Calculated properties

## In₃AsS₃ [R3m]
G0W0 from r2SCAN (with r2SCAN's spin-orbit coupling added) results
calculated least direct gap by G0W0 with spin-orbit coupling: 0.66 eV
calculated excess of the least direct gap over the band gap by G0W0 with spin-orbit coupling: 0.00 eV

## ordered InTe₀.₅Se₀.₅ [P6̄m2]
G0W0 from r2SCAN (with r2SCAN's spin-orbit coupling added) results
calculated least direct gap by G0W0 with spin-orbit coupling: 0.80 eV
calculated excess of the least direct gap over the band gap by G0W0 with spin-orbit coupling: 0.00 eV

## Cs₂Te₃ [Cmc2₁]
G0W0 from r2SCAN (with r2SCAN's spin-orbit coupling added) results
calculated least direct gap by G0W0 with spin-orbit coupling: 1.57 eV
calculated excess of the least direct gap over the band gap by G0W0 with spin-orbit coupling: 0.00 eV

## YSb₃S₆ [P2₁/m]
G0W0 from r2SCAN (with r2SCAN's spin-orbit coupling added) results
calculated least direct gap by G0W0 with spin-orbit coupling: 1.64 eV
calculated excess of the least direct gap over the band gap by G0W0 with spin-orbit coupling: 0.00 eV

## Hf₂TiO₆ [Pbcn]
G0W0 from r2SCAN (with r2SCAN's spin-orbit coupling added) results
calculated least direct gap by G0W0 with spin-orbit coupling: 5.43 eV
calculated excess of the least direct gap over the band gap by G0W0 with spin-orbit coupling: 0.00 eV